First-principles data

Compound	Symmetry	Functional	Result
BaY3Ru	P63/mmc	r²SCAN	site moments (Ba) 0.05 μB; site moments (Y) 0.04 μB; site moments (Ru) -0.04 μB
tetragonal Ti₃Fe₂Rh	P4/mmm	r²SCAN	site moments (Fe) 1.61 μB; site moments (Rh) 0.12 μB
cubic dicesium uranium hexabromide	Fm3̄m	r2SCAN+U	site moments (U) 1.96 μB
tetragonal Ti₂FeGa₂	I4₁/amd	r²SCAN	site moments (Ti) -0.23 μB; site moments (Fe) 0.68 μB